Simulation summary

With r²SCAN+rVV10, we obtain for SnTiY2O7 (Imma, no. 74) a net magnetization of 0.0 μB/atom.
Calculations on LaBa2SbO6 (C2/m, no. 12) with DFT-r2SCAN yield a volume of 16 A^3/atom.
Calculations on the (100) surface of C22H34Co2N2O20 (P-1) (ending in O (out of CO) over half a plane of H, O, CO, half a plane of H, H, C (out of CO) and C) with r²SCAN+rVV10 yield an outward displacement of the outermost O atoms relative to the slab centre of -0.81 Å.
Calculations on chromium(III) tantalate (C2/m, no. 12) with r²SCAN+U yield a d_NN(Ta–O) of 1.80 Å and a d_NN(Cr–O) of 1.91 Å.
With r²SCAN+rVV10, we obtain for V2ZnO2F8 (P-1, no. 2) a stiffness coefficient c45 of 3.1 GPa, a stiffness coefficient c46 of 4.9 GPa and a stiffness coefficient c56 of 5.2 GPa.
Calculations on Mg2SrAs2 (P-3m1, no. 164) (+4.5% [0001] uniaxial strain) with DFT-PBEsol yield a min. optical phonon freq. at Γ (imag. as negative) of 99.90 cm-1, an average κ_L at 300 K of 5.210 W/mK, an in-plane (⊥ c) lattice thermal conductivity at 300 K of 5.389 W/mK, a κ_L,c(300 K) of 4.851 W/mK and an average κ_L at 300 K (isotopically pure) of 5.264 W/mK.
Calculations on a chlorine substitutional on sulfur in rock-salt strontium monosulfide (Fm-3m, no. 225) (under the most favorable growth conditions for the defect) with r²SCAN+rVV10 with HSE06 band edges yield a ΔE_f(q = +1) with the Fermi energy at the VBM of -3.18 eV and a ΔE_f(q = 0) with the Fermi energy at the VBM of 0.22 eV.
With r²SCAN+rVV10, we obtain for AlScBa2S5 (Cmc21, no. 36) (at a temperature of 300 K) a median phonon mean free path for heat conduction of 32 nm, a median v_g (heat carriers) of 2.1 km s⁻¹ and a median τ of heat-carrying phonons of 14 ps.
Calculations on Ti3FeBi5O15 (P21, no. 4) with r²SCAN+U yield a separation of the two highest valence bands in the VBM spin channel of 0.00 eV.
Calculations on ordered NiGe0.25Si0.75 (P21/m, no. 11) with DFT-r2SCAN yield a per cent change in a-axis length for a unit-cell volume change of 1 per cent of 0.28, a percentage b-axis strain at 1% volumetric strain of 0.27 and a Δc/c (%) per 1% ΔV/V of 0.44.
Calculations on Rb3Ga2F9 (P63/mmc) with DFT-r2SCAN yield an electron effective mass of 0.60 m_e.
Calculations on Ra2YbB2O6 (C2/m, no. 12) with DFT-r2SCAN yield a V_zz at the Ra nucleus of 34.2 ×10²¹ V/m², an asymmetry parameter of the electric field gradient at Ra of 0.04, a V_zz at the B nucleus of 2.58 ×10²¹ V/m², an asymmetry parameter of the electric field gradient at B of 0.02, a magnitude of C_Q(B) of 2.53 MHz and a highest nuclear quadrupole resonance frequency of boron of 1.27 MHz.
With DFT-r2SCAN, we obtain for RaTa2O6 (Pbam) an E_f of -3.2 eV atom⁻¹.
Calculations on RhPS (P213, no. 198) with DFT-r2SCAN yield an electron effective mass of 1.60 m_e.
With r²SCAN + SOC, we obtain for holes in the valence band of ordered MgSe0.75S0.25 (Pm-3m, no. 221) a peak relaxation-time-normalized power factor at 300 K with S at least 100 μV K⁻¹ in absolute value of 12 ×10¹⁰ W/(m K² s).
With r²SCAN+rVV10, we obtain for Sc(NO3)3 (P21/c) an electron effective mass of 4.10 m_e.